Ti3Nb3Al2C4 in P3m1 by GAM => unit-cell volume (12 atoms) 152.2 Å³
hcp Re by r²SCAN+D4 => volume of the conventional unit cell (2 atoms) 29.24 Å³
ordered InP0.25Sb0.75 in Amm2 by PET-OMat-S (machine-learned potential) => cell volume V 541.7 Å³, number of atoms in the cell 16
Zr2TiPt in P42/mmc by r²SCAN => unit-cell volume (Z = 2) 150.6 Å³
AgInS2 in Amm2 by PET-OMAD-S (machine-learned potential) => cell volume 771.6 Å³, number of atoms in the cell 32
LaCoGa2Ge in I4mm by r²SCAN => unit cell volume 187.9 Å³, number of formula units Z 2
Ca3NiSb3 in C2/m by r²SCAN+rVV10 => cell volume 721.8 Å³, number of atoms in the cell 28
Zr3Sn2S5Se5 in P3m1 by rVV10 => cell volume 373.3 Å³, number of formula units Z 1
MgTeO3 in R-3 by vdW-DF3-opt2 => unit cell volume (hexagonal axes, 30 atoms) 438.0 Å³
Ac2S3 in Pnma by r²SCAN+rVV10 => unit cell volume (Z = 4) 553.4 Å³
Cs3FeCl5 in Cmcm by r²SCAN+rVV10 => cell volume V (Z = 4) 1096 Å³, volume per atom 30.44 Å³
Hf6CoPd2 in Amm2 by GGA-PBEsol => unit cell volume (Z = 2) 333.4 Å³
NaCl-type InAs by GFN1-xTB (tight binding) => unit cell volume 156.2 Å³, number of atoms in the cell 8
Ni3Ga7 in Im-3m by r²SCAN => unit-cell volume (Z = 4) 585.2 Å³
Hf2Rh5Ga in Pbam by r²SCAN => cell volume V 240.5 Å³, number of formula units Z 2, volume per atom 15.03 Å³
AgSb in P21/m by PET-MAD-S 1.6 (machine-learned potential) => unit cell volume (4 atoms) 88.72 Å³
MgMnS2 in R-3m by r²SCAN => unit cell volume (hexagonal axes, Z = 3) 211.7 Å³
Cu2HgSiS4 in Pc by r²SCAN => unit cell volume 308.2 Å³, number of atoms in the cell 16
HfPt2Ag in P4/mmm by PET-OMat-S (machine-learned potential) => cell volume V (Z = 1) 69.01 Å³
LaRuC2 in Cmcm by GGA-PBEsol => cell volume (Z = 4) 222.9 Å³
SrCu3Si in P4/nmm by SevenNet-0 (machine-learned potential) => cell volume 176.7 Å³, number of formula units Z 2, volume per atom 17.67 Å³
BaSr2Cu6Ga3 in C2/m by GGA-PBEsol => cell volume V 498.1 Å³, number of atoms in the cell 24, volume per atom 20.75 Å³
AgMg4(AsO4)3 in I-42d by r²SCAN => cell volume 903.2 Å³, number of atoms in the cell 80
BeZn3Se2Te2 in Pmm2 by GGA-PBEsol => cell volume 188.6 Å³, number of atoms in the cell 8